DFT-PBEsol predicts that La₂CaSe₄ [Fd-3m] has a lowest zone-center optical phonon frequency (negative if imaginary) of 27.39 cm⁻¹, an average high-frequency dielectric constant of 5.632, an orientationally averaged refractive index in the long-wavelength limit of 2.373 and a birefringence (ne − no) of 0.000.
PET-MAD-S 1.6 (machine-learned potential) predicts that BeCdSe2 [Pmn21] has a lowest zone-center optical phonon frequency (negative if imaginary) of 44.46 cm⁻¹.
SevenNet-0 (machine-learned potential) gives Ni₂ScYMg [I-4m2] a lowest zone-center optical phonon frequency (negative if imaginary) of 88.15 cm⁻¹.
DFT-PBEsol predicts that cadmium thioaluminate (CdAl₂S₄) [P-42m] has a lowest zone-center optical phonon frequency (negative if imaginary) of 82.32 cm⁻¹.
DFT-PBEsol gives wurtzite InP [P63mc] a lowest zone-center optical phonon frequency (negative if imaginary) of 49.89 cm⁻¹.
PET-OMat-S (machine-learned potential) gives PdW₄ [Fmmm] a lowest zone-center optical phonon frequency (negative if imaginary) of -60.68 cm⁻¹.
HISS predicts that MnGe [P6/mmm] (on the lattice of MnSn) has a lowest zone-center optical phonon frequency (negative if imaginary) of 51.52 cm⁻¹.
DFT-HSE06 gives BaMgIn3 [I-4m2] (-0.5% biaxial strain in the (001) plane) a lowest zone-center optical phonon frequency (negative if imaginary) of 50.27 cm⁻¹.